First-principles data

DFT (PBEsol) predicts that LaZnIn2 intermetallic (C2/m) has a volume of the unit cell (8 atoms) of 194.7 Å³.
DFT (r2SCAN) gives CdMgS2 (P3m1) a volume of the unit cell of 96.12 Å³ and a number of formula units Z of 1.
r2SCAN+D4 predicts that hafnium telluride (Hf2Te11) (C2/m) has a volume of the unit cell (Z = 2) of 897.3 Å³.
DFT (PBE) gives BaAl2ZrO6 (P4/mmm) a volume of the unit cell of 107.9 Å³, a number of atoms in the cell of 10 and a volume per atom of 10.79 Å³.
r2SCAN+rVV10 gives bismuth indium niobium telluride (BiInNbTe5) (P3) a volume of the unit cell (32 atoms) of 1040 Å³ and a volume per atom of 32.49 Å³.
DFT (PBEsol) gives mercury molybdenum oxide (HgMoO4) (C2/c) a volume of the unit cell (24 atoms) of 326.2 Å³.
r2SCAN+U gives PbCo(SeO4)2 (C2/m) a volume of the unit cell (24 atoms) of 344.9 Å³.
DFT (r2SCAN) gives Ba3SrCa5 intermetallic (P63/mcm) a volume of the unit cell (18 atoms) of 924.7 Å³ and a volume per atom of 51.37 Å³.
PET-OMAD-S (machine-learned potential) gives Zn4SSe2Te (Amm2) a volume of the unit cell of 366.7 Å³, a number of atoms in the cell of 16 and a volume per atom of 22.92 Å³.
DFT (PBE) predicts that GeSi3 (Pm) has a volume of the unit cell of 255.3 Å³, a number of formula units Z of 3 and a volume per atom of 21.27 Å³.
r2SCAN+U gives CaV2(PO4)2 (C2/c) a volume of the unit cell of 1277 Å³ and a number of atoms in the cell of 104.
DFT (PBEsol) predicts that TiVO4 (Pmc21) has a volume of the unit cell (12 atoms) of 192.0 Å³.
DFT (r2SCAN) gives PdCo2AsTe (P21/m) a volume of the unit cell (Z = 2) of 164.9 Å³.
PET-MAD-S 1.6 (machine-learned potential) gives MgYAu2Zn2 intermetallic (P-3m1) a volume of the unit cell of 113.3 Å³ and a number of atoms in the cell of 6.
r2SCAN+rVV10 gives AgGaAl2Sb2Te2 (P-4m2) a volume of the unit cell (Z = 1) of 236.6 Å³.
r2SCAN+U predicts that BaSrTiF6 (Pc) has a volume of the unit cell of 282.6 Å³, a number of atoms in the cell of 18 and a volume per atom of 15.70 Å³.